Simulation summary

According to r²SCAN, rhombohedral In3(BF4)2 (R-3m) has a daylight through a 10 nm film of 67 %, a width of hyperbolic range of 0.56 eV and a mean interband ε2 from 800 to 2500 nm of 2.1. According to PET-OMAD-S (machine-learned potential), a neutral vacant phosphorus site (Va_P) (site 1 of 2) in monoclinic Ga4NP2As (Pm) (32-atom cell, from the pure elements) has a formation energy of 2.2 eV. At the r²SCAN level, tetragonal HoNiSb2 (P4/nmm) shows a nearest neighbours (Ni–Sb) of 2.53 Å, a nearest neighbours (Sb–Sb) of 3.06 Å and a nearest neighbours (Ho–Ni) of 3.10 Å. At the rev-vdW-DF2+SOC level, trigonal CoNiCl6 (P-31m) (+3% uniaxial strain along [0001]) shows a net magnetic moment of 0.1 μB/atom. According to r2SCAN+rVV10, Ibam Ba2ZnAs2(010) on Pnma SrZnO2(101) has a work of separation of 0.86 J/m², a shortest distance across of 2.57 Å and an interface dipole of -0.01 eV. According to r²SCAN, the (110) face of orthorhombic CoCuInBi (Pmc21) (16.1 Å film) has a density of states within about 0.2 eV of the Fermi level of 0.454 states/eV per atom, a spin polarisation near the Fermi level of -26.36 % and a largest spin moment on one atom of 1.623 μB. At the r2SCAN+rVV10 level, a pyrite-type platinum diarsenide (100)/pyrite-type ruthenium diselenide (100) stack shows a work of separation of 2.71 J/m², a shortest distance across of 2.45 Å and an interface dipole of 0.596 eV. According to r²SCAN, a neutral vacant lanthanum site (Va_La) in orthorhombic La3Ni (Pnma) (site 8d at 0.16 0.07 0.68, La-rich) has a unrelaxed formation energy of 2.11 eV. At the r²SCAN level, orthorhombic Nb6GaC4 (Cmcm) shows an interband ε2 (3 eV) of 17 and an interband ε2 (5 eV) of 11. According to r2SCAN+rVV10, CeSI (Pbca) (at 300 K) has a lattice thermal conductivity within one 100 nm grain (a) of 1.3 W/(m K), a lattice thermal conductivity within one 100 nm grain (b) of 0.64 W/(m K) and a lattice thermal conductivity within one 100 nm grain (c) of 1.3 W/(m K). At the SevenNet-0 (machine-learned potential) level, the (110) face of orthorhombic Au8Ag3In2 (Cmmm) (14.0 Å film) shows a surface energy of 0.6 J/m2. According to r²SCAN, the oxygen interstitial (O_i) in rhombohedral NiGe64 (R-3m) has a volume that one added O atom takes up of 10.4 Å³ and a change of the cell's net moment with one O atom added of 0.00 μB. According to HSE, Cs3Ta(O2)4 (I-42m) has a theoretical least direct gap of 5.63 eV. According to r2SCAN shifted to the HSE06 gap, K2ThTe3O12 (Pnma) has a refractive index at long wavelengths of 1.85, an electronic permittivity of 3.44, a refractive index at 589 nm of 1.89, a birefringence at long wavelengths of 0.045, a birefringence at 589 nm of 0.047 and a Abbe number of 32. At the evGW0@r2SCAN level, trigonal Hf2GeN4 (P-3m1) shows a theoretical smallest direct gap of 1.416 eV. According to GGA-PBEsol, tetragonal Co2Pt3 (I4/mmm) has a resistivity at 300 K (a) of 3.9 μΩ cm and a resistivity at 300 K (c) of 5.3 μΩ cm.